| crystal | space group | system | experimental value | method | remark | calculated band gap [eV] |
|---|---|---|---|---|---|---|
| Ag2GeTe2S | Cmc21 | - | - | HSE | - | 0.68 |
| Mn3AsPo2 | I4/mmm | - | - | HSE | - | 1.01 |
| C24H12Br2O6 | P-1 | - | - | HSE | - | 4.48 |
| Ge2MoO6 | C2/c | - | - | HSE | - | 1.78 |
| SiC | Cm | under 3 GPa | SiC (α (wurtzite), P63mc) at ambient pressure: band gap 3.3 eV (indirect) | HSE | - | 0.00 |
| CsYTe2 | P63/mmc | - | - | DD-r2SCANH | - | 2.46 |
| TaRh | P21/m | - | TaRh (phase not stated): band gap 0 eV (a metal, no gap) | HSE | - | 0.00 |
| C6H8Cl4N4Pt | C2/c | - | - | r2SCAN+rVV10 | - | 2.37 |
| Tl3Mn2PaS6 | C2/m | - | - | HSE | - | 1.87 |
| Cs2NiBr5 | I4mm | - | - | HSE | - | 0.85 |
| Pb2CoTeO6 | P-1 | - | - | HSE | - | 3.37 |
| Mg3MnTe4 | P-4m2 | - | - | HSE | - | 3.28 |
| Zn3BeS4 | I-42m | - | - | HSE | - | 4.05 |
| KLiPbS2 | C2/m | - | - | HSE | - | 2.52 |
| double perovskite Ba2ScOsO6 | - | - | - | HSE | - | 1.70 |
| argyrodite (Ag8GeS6) | - | - | band gap 1.4 eV (single crystal) | DFT-LDA | it relaxed far from the starting structure | 0.52 |
| Ba3CaCo2O8 | P-3m1 | - | - | HSE | - | 3.12 |
| Y2FeS4 | Cm | - | - | r2SCAN+rVV10 | - | 0.29 |
| MnPt2Al | Cmmm | under biaxial strain of +3% in the (010) plane | - | HSE | not the ground state | 0.00 |
| La2Ni6GaSi | C2/m | - | - | r²SCAN | - | 0.00 |
| 4H-ZnS | P63mc | - | band gap 3.85 eV (4H) | HSE | - | 3.41 |
| SnGe2SiS8 | P-4 | keeping the SnGe2SiSe8 lattice | - | LAK | - | 2.92 |
| HgZn3STe3 | P3m1 | +1.6% biaxial strain in the (10-10) plane | - | HSE | - | 0.40 |
| stibnite (Sb2S3) | - | uniaxial ε_[001] = +1.5%, ε⊥ = 0 | unstrained Sb2S3 (orthorhombic, Pnma): band gap 1.72 eV (298 K, direct) | r2SCAN+rVV10 | - | 1.47 |